Simulation summary

SrRh2 (space group Fd-3m), start: PBEsol / G0W0@PBEsol / lifetime of electrons at 2 eV by G0W0 from PBEsol 6.3 fs / inelastic mean free path of electrons at 2 eV by G0W0 from PBEsol 2.8 nm / lifetime of holes at 2 eV by G0W0 from PBEsol 1.7 fs / inelastic mean free path of holes at 2 eV by G0W0 from PBEsol 0.4 nm / inelastic mean free path of electrons at 5 eV by G0W0 from PBEsol 1.0 nm